DFT results

We ran BSE on r²SCAN on ordered SnSe$_{0.75}$S$_{0.25}$ [Pmn2$_{1}$, no. 31] and found that its linear dichroism in S K-edge XAS is 0.06 Mb and its Bethe-Salpeter exciton binding energy E$_{b}$ of the first S 1s absorption peak is -1.4 eV.

We ran BSE on r²SCAN on HgS$_{3}$Zn$_{2}$ [Cmc2$_{1}$, no. 36] and found that its linear dichroism in S K-edge XAS is 0.16 Mb and its Bethe-Salpeter exciton binding energy E$_{b}$ of the first S 1s absorption peak is -0.2 eV.